DFT results

r2SCAN run on CsRh4Zn2P2 (P4/mmm) finished: unit cell volume = 167.5 Å³, number of formula units Z = 1
r2SCAN+U+rVV10 run on PbFeU6O16 (Fm-3m) finished: unit cell volume (96 atoms) = 1231 Å³, volume per atom = 12.82 Å³
PET-OMat-S (machine-learned potential) run on MnGa2Se4 (I-42m) (remark: not the ground state) finished: unit cell volume (14 atoms) = 357.5 Å³
PET-OMAD-S (machine-learned potential) run on Zn4S3O (Cm) finished: unit cell volume (16 atoms) = 274.9 Å³